Q: What does HSE06 hybrid DFT give for CdZrN2 (I41/amd)?
A: The cell volume is 206.1 Å³ and the number of formula units Z is 4.

Task: estimate the r2SCAN meta-GGA result for BaAuSeF (P4/nmm, #129).
Answer: cell volume (8 atoms) 176.7 Å³

Q: What does PET-OMat-S (machine-learned potential) give for In2GaAuSb4 (R3m)?
A: The cell volume (hexagonal axes, 24 atoms) is 795.2 Å³ and the volume per atom is 33.13 Å³.

Task: estimate the DFT-LDA result for AlInNb2O8 (Cm, #8).
Answer: cell volume 302.6 Å³, number of formula units Z 2 and volume per atom 12.61 Å³

Task: estimate the DFT (PBEsol) result for TiSi3O8 (C222, #21).
Answer: cell volume 223.8 Å³ and number of formula units Z 2

Task: estimate the DFT (PBEsol) result for TaWCN (Pmm2, #25).
Answer: cell volume 83.97 Å³ and number of formula units Z 2

Task: estimate the MS1 result for WPt5 (P4/mmm).
Answer: cell volume 89.20 Å³ and number of formula units Z 1

Q: What does DFT (PBE) give for Dy3Co11B4 (P6/mmm, #191)?
A: The cell volume is 212.9 Å³, the number of formula units Z is 1 and the volume per atom is 11.83 Å³.